crystal & space group & system & theory & remark & result \\
\hline
In2AlN3 & Cmc21 & - & r2SCAN & - & compression modulus 162 GPa \\
Sr₃P₆O₆N₈ & P3̄ & C_{N}, 2d site (1/3, 2/3, 0.58), chemical potentials fixed by the decomposition products & r²SCAN with HSE06 band edges & further charges may be stable & defect formation energy with E_F halfway between the VBM and CBM 0.43 eV \\
Zn₅Rb₂As₄ & Cmcm & - & r2SCAN & - & phonon thermal conductivity κ_ph in the direction where it is highest, from the Boltzmann equation with r2SCAN at 300 K 1.64 W/mK \\
TaMgLaSrO₆ & Pc & - & HSE06 & - & calculated E_g^dir 5.83 eV \\